DFT results

NbAuAg (Cmme) / SevenNet-0 (machine-learned potential) (remark: doubtful: it relaxed to a cell whose proportions differ from the given one's by over 8%) / elastic constant C11: 99.58 GPa / elastic constant C12: 108.2 GPa / elastic constant C13: 106.7 GPa / elastic constant C33: 120.2 GPa / elastic constant C44: 24.66 GPa
YRh2B2C (I4/mmm) / DFT-r2SCAN / plasma energy (a): 4.8 eV / plasma energy (c): 4.4 eV